## orthorhombic Y-Mg-Al compound Y3MgAl (space group #63)
r²SCAN results
interstitial electron count per f.u.: 0.15

## Ba5Se4S (space group Immm), N on Se's site, site 4j at 0.5 0 0.1, in the growth that favours it most
r²SCAN+rVV10 with HSE06 band edges results
formation energy ΔE_f with the Fermi level at the center of the bandgap: 1.71 eV

## orthorhombic ErWC2 (erbium tungsten carbide) (space group #62)
r²SCAN results
total DOS at the Fermi energy calculated with SOC: 0.29 per eV per atom

## CsNaTlSb (space group R3m)
r²SCAN+rVV10 results
volume: 39.3 A^3/atom

## trigonal Co3Pt2NiSi3 (cobalt platinum nickel silicide) (space group #156)
r²SCAN results
electronic density of states near the Fermi level (within about 0.2 eV): 0.443 states/eV per atom
shear modulus (VRH average): 82.95 GPa
Hill-averaged Young's modulus: 220.1 GPa
elastic stiffness constant C11: 316.1 GPa
elastic stiffness constant C12: 150.7 GPa
elastic stiffness constant C13: 168.7 GPa

## trigonal PdBaTeO6 (space group #149), temp. 300 K
r²SCAN results
lattice thermal conductivity κ_L in the a direction: 10 W/(m·K)
phonon thermal conductivity along b: 10 W/(m·K)
c-axis lattice thermal conductivity: 4.4 W/(m·K)

## tetragonal Y-Pd-Zn-Ga compound Y2Pd3ZnGa4 (space group #115)
r²SCAN results
absorption cross section per unit volume of a small sphere in water from 400 to 700 nm: 29 μm²/μm³
absorption cross section per unit volume of a small sphere in water from 700 to 1350 nm: 4.2 μm²/μm³

## orthorhombic Sr3In2Ge (strontium indium germanide) (space group #63), (021) facet, top layer In, then Sr and In
r²SCAN results
directionally averaged tensile surface stress: 0.5 N/m

## SrGe2B2O8 (space group Pnma), at 600 K
r²SCAN results
lattice thermal conductivity κ_L in the a direction: 2.0 W/(m·K)
phonon thermal conductivity along b: 2.2 W/(m·K)
c-axis lattice thermal conductivity: 1.7 W/(m·K)

## monoclinic Mg5CoO6 (magnesium cobalt oxide) (space group #12)
r²SCAN+U results
average self-force constant of Mg: 187 N/m
average self-force constant of Co: 194 N/m
average self-force constant of O: 193 N/m

## tetragonal MgPt5As (magnesium platinum arsenide) (space group #123), (101) facet, top layer half a layer of Pt, then Pt and Pt
r²SCAN results
E_surf: 1.83 J/m2

## beta-GeSe2, As incorporated on the Ge sublattice (As_{Ge}), Wyckoff position 4e at (0.16, 0.5, 0.3)
DD-RSH-CAM results
donor level (+/0) above E_v: 1.61 eV
donor level (+/0) below E_c: 1.64 eV
acceptor level (0/-) above E_v: 2.05 eV
acceptor level (0/-) below E_c: 1.20 eV